Simulation summary

Q: What does PET-OMAD-S (machine-learned potential) give for AgY2Mg (Fm-3m)?
A: The cell volume (16 atoms) is 392.5 Å³.

Task: estimate the PBEsol result for NaCl-type cadmium telluride.
Answer: volume of the conventional unit cell (8 atoms) 217.0 Å³

Q: What does PET-OMat-S (machine-learned potential) give for WV4 (R-3m)?
A: The volume of the conventional unit cell (hexagonal axes, Z = 3) is 209.7 Å³.

Q: What does r2SCAN give for PtAu2Sc3 (P4/mmm)?
A: The volume of the unit cell is 112.8 Å³ and the number of atoms in the cell is 6.

Q: What does r2SCAN give for scandium digermanide (Cmcm)?
A: The volume of the conventional unit cell is 220.8 Å³, the number of atoms in the cell is 12 and the volume per atom is 18.40 Å³.

Task: estimate the SCAN result for HgBaO2 (R-3m).
Answer: unit cell volume (hexagonal axes, 12 atoms) 288.3 Å³

Q: What does r2SCANh give for Al5Ga3Cd4S16 (I-4)?
A: The volume of the unit cell is 1270 Å³ and the number of formula units Z is 2.

Q: What does r2SCAN give for ordered Ba0.2Sr0.8O (C2/m)?
A: The cell volume V is 361.1 Å³, the number of atoms in the cell is 20 and the volume per atom is 18.06 Å³.

Q: What does r2SCAN+rVV10 give for TaNSe (R-3m)?
A: The conventional cell volume (hexagonal axes) is 297.4 Å³ and the number of formula units Z is 6.

Task: estimate the r2SCAN+rVV10 result for ReSbTe (C2/m).
Answer: unit cell volume (12 atoms) 295.0 Å³ and volume per atom 24.58 Å³

Q: What does MACE-MPA-0 (machine-learned potential) give for Au2ScO4 (I4_1/a)?
A: The unit-cell volume is 340.7 Å³, the number of formula units Z is 4 and the volume per atom is 12.17 Å³.

Task: estimate the PBEsol result for YMgNi2Ge2 (P-3m1).
Answer: conventional cell volume (6 atoms) 95.88 Å³